Cu₁₆Ca₇LiO₃₂ (No. 1) was studied in r2SCAN+U, where its unit-cell volume (56 atoms) equals 608.7 Å³. Within r2SCAN, NpLi₂N₂ (No. 164) is found to have a volume of the conventional unit cell of 58.40 Å³, a number of atoms in the cell of 5 and a volume per atom of 11.68 Å³. Within r2SCAN+SOC, Al₄Pt₂RhAg (No. 99) is found to have a unit-cell volume of 116.1 Å³, a number of atoms in the cell of 8 and a volume per atom of 14.52 Å³. Within MACE-MPA-0 (machine-learned potential), Zr2Fe3Co (P63/mmc) is found to have a unit cell volume of 174.2 Å³ and a number of formula units Z of 2. NiRh₄ (No. 166) was studied in PET-OMat-S (machine-learned potential), where its cell volume (hexagonal axes, 15 atoms) equals 202.4 Å³. ZnPd₃Al₂ (No. 123) was studied in AM05, where its conventional cell volume (6 atoms) equals 83.63 Å³. olivine-type SnMg₂Se₄ was studied in r2SCAN+rVV10, where its unit cell volume (Z = 4) equals 698.9 Å³. Within PET-OMat-S (machine-learned potential), Co₃Sr₂O₅ (No. 71) is found to have a unit-cell volume (20 atoms) of 262.7 Å³.